| Crystal | Space group | Functional | Remark | Magnetic moment per formula unit [μB] |
|---|---|---|---|---|
| Sr2InTaO6 | Fm-3m | DFT-r2SCAN | - | 0.00 |
| Ba2 Ge1 Mn4 Pb3 | Amm2 | DFT-PBEsol | not the ground state | 14.14 |
| Cs4 Te1 | Pm-3m | r2SCAN+rVV10 | - | 0.00 |
| Al1 Mn2 O6 | P-31m | DFT-PBEsol | - | 5.00 |
| MgVI4 | P2/m | r2SCAN+D3(BJ)+SOC | another spin order may be lower | 3.00 |
| Ag1 Se7 Si1 Y3 | P6_3 | r2SCAN+rVV10 | - | 0.00 |
| RbCoO2 | I-42d | r2SCAN+U | - | 0.00 |
| LuCu3S3 | R-3 | DFT-PBE | - | 0.00 |
| Cs2FeO4 | Pnma | r2SCAN+U | the magnetic order is undecided | 2.00 |
| Co5 Ni1 Sn6 | Cmmm | DFT-r2SCAN | another spin order may be lower | 4.11 |
| GdN | Fm-3m | DFT (LDA) | - | 7.00 |
| Co2 Nb2 Pt1 | P4/mbm | DFT-r2SCAN | - | 0.00 |